Q: What does r2SCAN+rVV10 give for AsAuFe$_{2}$ (Pnma)?
A: The formation enthalpy is -0.01 eV/atom.

Q: What does r²SCAN give for Tc$_{2}$Y (C2/c)?
A: The formation enthalpy is -0.14 eV/atom.

Task: estimate the r2SCAN+U result for alluaudite-type Fe$_{2}$MnNaO$_{12}$P$_{3}$.
Answer: formation enthalpy -2.33 eV/atom

Task: estimate the PET-MAD-S 1.6 (machine-learned potential) result for U$_{2}$W (I4/mmm).
Answer: formation enthalpy 0.19 eV/atom